Task: estimate the strained cells' levels (r2SCAN, without spin-orbit coupling) result for cubic RaPo (Fm-3m) (temperature: 600, bands: hse06, carriers: electrons, doping: 19).
Answer: electron deformation potential 3.0 eV

Q: What does strained cells' levels (r2SCAN, without spin-orbit coupling) give for cubic Au$_{3}$AsS$_{3}$ (P-43m)?
A: The electron deformation potential is 0.9 eV.